Q: What does DFT (r2SCAN) give for BaSr3 in P4/mmm?
A: The bulk modulus is 11 GPa.

Task: estimate the r2SCAN+rVV10 result for Sr2LaIn2Sb4 in C2/m.
Answer: states at the Fermi level 0.48 per eV per atom

Task: estimate the SevenNet-0 (machine-learned potential) result for LaZrPd2Ge2 in P-3m1.
Answer: formation energy -0.92 eV per atom

Task: estimate the DFT (PBEsol) result for perovskite YGaO3.
Answer: mean electronic relative permittivity 4.597 and long-wavelength refractive index (mean over directions) 2.144

Task: estimate the B3PW91 result for WSSe in Pnnm.
Answer: onset of strong absorption (10 per μm) 2.793 eV, reflectance at 589 nm 31.44 %, refractive index at 589 nm 3.553, extinction coefficient at 589 nm 0.000, refractive index at 193 nm 2.790 and extinction coefficient at 193 nm 2.187

Task: estimate the DFT (r2SCAN) result for Sm8CoGa3 in P6_3mc.
Answer: bulk over shear modulus 2.28, longitudinal sound speed 3.25 km/s, transverse sound speed 1.71 km/s, mean sound speed 1.91 km/s, Debye temperature 191 K and minimum lattice thermal conductivity 0.42 W/(m K)

Task: estimate the DFT (PBEsol) result for HgSb2 in P-3m1.
Answer: density of states within about 0.2 eV of the Fermi level 0.348 states/eV per atom and mean Fermi velocity 9.522 10⁵ m/s

Task: estimate the r2SCAN+rVV10 result for Ba2SrAs2 in P2_1/c.
Answer: electrons per atom (filled shells, Ba 5p) 6.0, band centre from the valence band top (filled shells, Ba 5p) -13.17 eV, electrons per atom (filled shells, As 4s) 1.8, band centre from the valence band top (filled shells, As 4s) -8.76 eV, electrons per atom (filled shells, As 4p) 5.0 and band centre from the valence band top (filled shells, As 4p) -0.75 eV

Q: What does DFT (r2SCAN) give for La6CoAu2N in P2_1/c?
A: The field gradient Vzz (Co) is -3.41 ×10²¹ V/m², the field gradient's asymmetry (Co) is 0.32, the quadrupole coupling size (Co) is 34.6 MHz, the highest NQR line (Co) is 7.35 MHz, the field gradient Vzz (N) is -0.30 ×10²¹ V/m² and the field gradient's asymmetry (N) is 0.38.

Task: estimate the r2SCAN+rVV10 result for calcium hexafluoroarsenate in P-4m2.
Answer: electrons per atom (filled shells, As 4s) 0.6, band centre from the valence band top (filled shells, As 4s) -8.32 eV, electrons per atom (filled shells, As 4p) 0.9, band centre from the valence band top (filled shells, As 4p) -4.54 eV, electrons per atom (filled shells, F 2p) 5.5 and band centre from the valence band top (filled shells, F 2p) -1.80 eV

Q: What does DFT (r2SCAN) give for Pd2CuGe in Cmcm?
A: The elastic constant (C11) is 216 GPa, the elastic constant (C12) is 138 GPa, the elastic constant (C13) is 144 GPa, the elastic constant (C22) is 165 GPa, the elastic constant (C23) is 156 GPa and the elastic constant (C33) is 221 GPa.

Task: estimate the DFT (r2SCAN) result for Sr2Ni4ZnAs3 in P-4m2.
Answer: interband ε2 (3 eV) 5.4 and interband ε2 (5 eV) 6.9

Task: estimate the r2SCAN+rVV10 result for InHf4S8 in R-3m.
Answer: field gradient Vzz (In) -3.50 ×10²¹ V/m², field gradient's asymmetry (In) 0.00, quadrupole coupling size (In) 65.3 MHz and highest NQR line (In) 10.9 MHz

Task: estimate the hybrid DFT (HSE06) result for a substitutional Cd impurity at the Ag site (3-fold site) in Ag5Pb2O6 in P-31m (substituted fraction x = 1/10).
Answer: density of states within about 0.4 eV of the Fermi level 0.107 states/eV per atom

Task: estimate the DFT (r2SCAN) result for Sr2YOsO6 in P2_1/c (evaluated at temperature T = 300 K).
Answer: lattice thermal conductivity (a) 3.4 W/(m K), lattice thermal conductivity (b) 3.3 W/(m K) and lattice thermal conductivity (c) 3.5 W/(m K)

Task: estimate the hybrid DFT (HSE06) result for the Y-Y pair (Y_Hf–Y_Hf) in HZO in Pc (chemically ordered alloy).
Answer: net spin moment (charge 0) 0 μB and net spin moment (charge -2) 0 μB

Task: estimate the at 0 K, r2SCAN result for Sr3As4 in Fdd2.
Answer: largest clamped Pockels coefficient r 4.36 pm/V, largest clamped n³r over the permittivity along the field 7.62 pm/V and clamped n³r in the best direction 120.6 pm/V

Task: estimate the DFT (r2SCAN) result for Ti5WZn2 in I4/mmm.
Answer: lattice constant a 4.495 Å, lattice constant c 12.64 Å, density 7.201 g/cm³ and mean distance to the nearest neighbour 2.744 Å

Q: What does DFT (r2SCAN) give for Mg2SeS in I-42d?
A: The powder d is 1.93 pm/V, the largest d with pump and harmonic polarised alike is 2.64 pm/V and the Miller ratio is 0.070 pm/V.

Task: estimate the DFT (r2SCAN) result for MgZr3Ru2 in P4/mmm.
Answer: electrons outside the atoms per formula unit 0.95

Task: estimate the r2SCAN+rVV10 result for MnMoSe4 in P-6m2 (evaluated at temperature T = 600 K).
Answer: median speed (heat carriers along the worst direction) 1.3 km/s and median lifetime (heat carriers along the worst direction) 64 ps

Q: What does DFT (PBEsol) give for the (010) surface of FeN2 in Pnnm (4.6 Å film)?
A: The density of states within about 0.2 eV of the Fermi level is 0.831 states/eV per atom, the spin polarisation near the Fermi level is -64.73 % and the largest spin moment on one atom is 1.089 μB.

Q: What does rVV10 give for In2SiGeS6 in Cm?
A: The density is 3.763 g/cm³, the mean distance to the nearest neighbour is 2.298 Å, the lattice constant a is 12.18 Å, the lattice constant b is 3.647 Å, the β of the conventional cell is 91.70 ° and the mean distance from Ge to its 4 nearest neighbours is 2.280 Å.

Task: estimate the r2SCAN+rVV10 result for Ba2MgPd3Sb4 in P-4m2.
Answer: volume 25.0 Å³ per atom